Simulation summary

* Ga₂Al₂As₃Sb (Cmm2), +3% [010] uniaxial strain, lateral dimensions fixed: HSE (remark: without LO-TO splitting) top optical phonon 354 cm⁻¹